- MgTiN2 (space group R-3m), holes: HSE06 with spin–orbit coupling Seebeck coefficient at 300 K (doping 1e+18 per cm³) 488 μV/K, Seebeck coefficient at 300 K (doping 1e+19 per cm³) 295 μV/K, Seebeck coefficient at 300 K (doping 1e+20 per cm³) 127 μV/K, Seebeck coefficient at 300 K (doping 1e+21 per cm³) 51 μV/K
- PtSi3P2 (space group P1), holes: r²SCAN with spin–orbit coupling (remark: The undoped crystal's own electrons and holes change the coefficient by 10 μV/K or more up to 10¹⁹ per cm³ at 900 K, and the second set's often at heavier doping and lower temperature too. Those values hang on the gap, and on giving electrons and holes the same relaxation time. r2SCAN usually makes a gap too narrow. HSE06 gives these bands a gap of 1.00 eV) Seebeck coefficient at 300 K (doping 1e+18 per cm³) 440 μV/K, Seebeck coefficient at 300 K (doping 1e+19 per cm³) 255 μV/K, Seebeck coefficient at 300 K (doping 1e+20 per cm³) 122 μV/K, Seebeck coefficient at 300 K (doping 1e+21 per cm³) 42 μV/K
- MgC2 (space group P42/mnm), electrons: HSE06 with spin–orbit coupling Seebeck coefficient at 300 K (doping 1e+18 per cm³) -402 μV/K, Seebeck coefficient at 300 K (doping 1e+19 per cm³) -212 μV/K, Seebeck coefficient at 300 K (doping 1e+20 per cm³) -67 μV/K
- monoclinic SrGe2O5 (space group C2/c), holes in the valence band: HSE06 with spin–orbit coupling Seebeck coefficient at 300 K (doping 1e+18 per cm³) 714 μV/K, Seebeck coefficient at 300 K (doping 1e+19 per cm³) 516 μV/K, Seebeck coefficient at 300 K (doping 1e+20 per cm³) 320 μV/K, Seebeck coefficient at 300 K (doping 1e+21 per cm³) 137 μV/K
- B2 GaRh (space group Pm-3m), conduction-band electrons: r²SCAN with spin–orbit coupling (remark: The undoped crystal's own electrons and holes change the coefficient by 10 μV/K or more up to 10²¹ per cm³ at 300 K, up to 10²¹ at 600 K and up to 10²¹ at 900 K, and the second set's often at heavier doping and lower temperature too. Those values hang on the overlap, and on giving electrons and holes the same relaxation time. HSE06 gives these bands no gap) Seebeck coefficient at 300 K (doping 1e+18 per cm³) -4 μV/K, Seebeck coefficient at 300 K (doping 1e+19 per cm³) -4 μV/K, Seebeck coefficient at 300 K (doping 1e+20 per cm³) -4 μV/K, Seebeck coefficient at 300 K (doping 1e+21 per cm³) -5 μV/K
- trigonal ZnCuYAs2 (space group P3m1), holes in the valence band: r²SCAN with spin–orbit coupling (remark: The undoped crystal's own electrons and holes change the coefficient by 10 μV/K or more up to 10¹⁸ per cm³ at 300 K, up to 10¹⁹ at 600 K and up to 10²⁰ at 900 K, and the second set's often at heavier doping and lower temperature too. Those values hang on the gap, and on giving electrons and holes the same relaxation time. r2SCAN usually makes a gap too narrow. HSE06 gives these bands a gap of 0.37 eV) Seebeck coefficient at 300 K (doping 1e+18 per cm³) 183 μV/K, Seebeck coefficient at 300 K (doping 1e+19 per cm³) 152 μV/K, Seebeck coefficient at 300 K (doping 1e+20 per cm³) 68 μV/K
- Ca2ZrTiO6 (space group P21/c), holes: r²SCAN with spin–orbit coupling Seebeck coefficient at 300 K (doping 1e+18 per cm³) 742 μV/K, Seebeck coefficient at 300 K (doping 1e+19 per cm³) 544 μV/K, Seebeck coefficient at 300 K (doping 1e+20 per cm³) 354 μV/K, Seebeck coefficient at 300 K (doping 1e+21 per cm³) 192 μV/K
- monoclinic BiAsTe3 (space group P2_1/m), conduction-band electrons: r²SCAN with spin–orbit coupling (remark: The undoped crystal's own electrons and holes change the coefficient by 10 μV/K or more up to 10¹⁸ per cm³ at 300 K, up to 10¹⁹ at 600 K and up to 10²⁰ at 900 K, and the second set's often at heavier doping and lower temperature too. Those values hang on the gap, and on giving electrons and holes the same relaxation time. r2SCAN usually makes a gap too narrow. HSE06 gives these bands a gap of 0.40 eV) Seebeck coefficient at 300 K (doping 1e+18 per cm³) -486 μV/K, Seebeck coefficient at 300 K (doping 1e+19 per cm³) -325 μV/K, Seebeck coefficient at 300 K (doping 1e+20 per cm³) -138 μV/K, Seebeck coefficient at 300 K (doping 1e+21 per cm³) -27 μV/K
- triclinic Ca2P2O7·2H2O (space group P-1), conduction-band electrons: HSE06 with spin–orbit coupling Seebeck coefficient at 300 K (doping 1e+18 per cm³) -412 μV/K, Seebeck coefficient at 300 K (doping 1e+19 per cm³) -221 μV/K, Seebeck coefficient at 300 K (doping 1e+20 per cm³) -73 μV/K
- Sr2Sb2O2S3 (space group C2/m), holes: HSE06 with spin–orbit coupling Seebeck coefficient at 300 K (doping 1e+18 per cm³) 461 μV/K, Seebeck coefficient at 300 K (doping 1e+19 per cm³) 266 μV/K, Seebeck coefficient at 300 K (doping 1e+20 per cm³) 101 μV/K, Seebeck coefficient at 300 K (doping 1e+21 per cm³) 41 μV/K
- tetragonal ordered CuIn0.5Al0.5Te2 (space group I-4), holes in the valence band: r²SCAN with spin–orbit coupling (remark: The undoped crystal's own electrons and holes change the coefficient by 10 μV/K or more up to 10¹⁸ per cm³ at 900 K, and the second set's often at heavier doping and lower temperature too. Those values hang on the gap, and on giving electrons and holes the same relaxation time. r2SCAN usually makes a gap too narrow. HSE06 gives these bands a gap of 1.34 eV) Seebeck coefficient at 300 K (doping 1e+18 per cm³) 459 μV/K, Seebeck coefficient at 300 K (doping 1e+19 per cm³) 268 μV/K, Seebeck coefficient at 300 K (doping 1e+20 per cm³) 107 μV/K, Seebeck coefficient at 300 K (doping 1e+21 per cm³) 38 μV/K
- Rb3Co(CN)6 (space group P21/c), holes: HSE06 with spin–orbit coupling (remark: The holes are so heavy that they may hop rather than move in bands, which the calculation assumes) Seebeck coefficient at 300 K (doping 1e+18 per cm³) 736 μV/K, Seebeck coefficient at 300 K (doping 1e+19 per cm³) 538 μV/K, Seebeck coefficient at 300 K (doping 1e+20 per cm³) 339 μV/K, Seebeck coefficient at 300 K (doping 1e+21 per cm³) 142 μV/K
- orthorhombic InYBa2Se5 (space group Cmc2_1), holes in the valence band: r²SCAN with spin–orbit coupling Seebeck coefficient at 300 K (doping 1e+18 per cm³) 484 μV/K, Seebeck coefficient at 300 K (doping 1e+19 per cm³) 292 μV/K, Seebeck coefficient at 300 K (doping 1e+20 per cm³) 136 μV/K, Seebeck coefficient at 300 K (doping 1e+21 per cm³) 42 μV/K
- Dion–Jacobson Nb3Ba2CsO10, holes in the valence band: HSE06 with spin–orbit coupling Seebeck coefficient at 300 K (doping 1e+18 per cm³) 610 μV/K, Seebeck coefficient at 300 K (doping 1e+19 per cm³) 411 μV/K, Seebeck coefficient at 300 K (doping 1e+20 per cm³) 213 μV/K, Seebeck coefficient at 300 K (doping 1e+21 per cm³) 65 μV/K
- monoclinic ScBaNaSi2O7 (space group P2_1/m), conduction-band electrons: r²SCAN with spin–orbit coupling Seebeck coefficient at 300 K (doping 1e+18 per cm³) -420 μV/K, Seebeck coefficient at 300 K (doping 1e+19 per cm³) -229 μV/K, Seebeck coefficient at 300 K (doping 1e+20 per cm³) -76 μV/K, Seebeck coefficient at 300 K (doping 1e+21 per cm³) -52 μV/K
- tetragonal AlNi2Hf2Sb (space group I-42d), holes in the valence band: HSE06 with spin–orbit coupling Seebeck coefficient at 300 K (doping 1e+18 per cm³) 622 μV/K, Seebeck coefficient at 300 K (doping 1e+19 per cm³) 425 μV/K, Seebeck coefficient at 300 K (doping 1e+20 per cm³) 239 μV/K, Seebeck coefficient at 300 K (doping 1e+21 per cm³) 90 μV/K
- trigonal Nb2Mg4O9 (space group P-3c1), conduction-band electrons: HSE06 with spin–orbit coupling Seebeck coefficient at 300 K (doping 1e+18 per cm³) -547 μV/K
- LaAsTe (space group Pnma), electrons: r²SCAN with spin–orbit coupling (remark: The undoped crystal's own electrons and holes change the coefficient by 10 μV/K or more up to 10¹⁸ per cm³ at 300 K, up to 10¹⁹ at 600 K and up to 10²⁰ at 900 K, and the second set's often at heavier doping and lower temperature too. Those values hang on the gap, and on giving electrons and holes the same relaxation time. r2SCAN usually makes a gap too narrow. HSE06 gives these bands a gap of 0.39 eV) Seebeck coefficient at 300 K (doping 1e+18 per cm³) -326 μV/K, Seebeck coefficient at 300 K (doping 1e+19 per cm³) -178 μV/K, Seebeck coefficient at 300 K (doping 1e+20 per cm³) -67 μV/K, Seebeck coefficient at 300 K (doping 1e+21 per cm³) -34 μV/K
- La2PtO4 (space group Cmce), electrons: HSE06 with spin–orbit coupling Seebeck coefficient at 300 K (doping 1e+18 per cm³) -567 μV/K, Seebeck coefficient at 300 K (doping 1e+19 per cm³) -369 μV/K, Seebeck coefficient at 300 K (doping 1e+20 per cm³) -171 μV/K, Seebeck coefficient at 300 K (doping 1e+21 per cm³) -27 μV/K
- tetragonal URh2O6 (space group P4_2/mnm), holes in the valence band: HSE06 with spin–orbit coupling Seebeck coefficient at 300 K (doping 1e+18 per cm³) 693 μV/K, Seebeck coefficient at 300 K (doping 1e+19 per cm³) 495 μV/K, Seebeck coefficient at 300 K (doping 1e+20 per cm³) 300 μV/K, Seebeck coefficient at 300 K (doping 1e+21 per cm³) 128 μV/K
- orthorhombic AlErGe (space group Cmcm), conduction-band electrons: r²SCAN with spin–orbit coupling (remark: The undoped crystal's own electrons and holes change the coefficient by 10 μV/K or more up to 10²¹ per cm³ at 300 K, up to 10²¹ at 600 K and up to 10²¹ at 900 K, and the second set's often at heavier doping and lower temperature too. Those values, of which some even have their sign reversed, hang on the overlap, and on giving electrons and holes the same relaxation time. r2SCAN can close a real gap) Seebeck coefficient at 300 K (doping 1e+18 per cm³) 7 μV/K, Seebeck coefficient at 300 K (doping 1e+19 per cm³) 7 μV/K, Seebeck coefficient at 300 K (doping 1e+20 per cm³) 7 μV/K, Seebeck coefficient at 300 K (doping 1e+21 per cm³) 5 μV/K
- Ag2CdSiSe2S2 (space group C2), electrons: HSE06 with spin–orbit coupling Seebeck coefficient at 300 K (doping 1e+18 per cm³) -280 μV/K, Seebeck coefficient at 300 K (doping 1e+19 per cm³) -112 μV/K, Seebeck coefficient at 300 K (doping 1e+20 per cm³) -30 μV/K
- orthorhombic Bi2O2S (space group Pnnm), conduction-band electrons: HSE06 with spin–orbit coupling Seebeck coefficient at 300 K (doping 1e+18 per cm³) -314 μV/K, Seebeck coefficient at 300 K (doping 1e+19 per cm³) -137 μV/K, Seebeck coefficient at 300 K (doping 1e+20 per cm³) -38 μV/K
- TaRhSn (space group F-43m), holes: r²SCAN with spin–orbit coupling (remark: The undoped crystal's own electrons and holes change the coefficient by 10 μV/K or more up to 10¹⁸ per cm³ at 900 K, and the second set's often at heavier doping and lower temperature too. Those values hang on the gap, and on giving electrons and holes the same relaxation time. HSE06 gives these bands a gap of 1.45 eV) Seebeck coefficient at 300 K (doping 1e+18 per cm³) 639 μV/K, Seebeck coefficient at 300 K (doping 1e+19 per cm³) 444 μV/K, Seebeck coefficient at 300 K (doping 1e+20 per cm³) 267 μV/K, Seebeck coefficient at 300 K (doping 1e+21 per cm³) 142 μV/K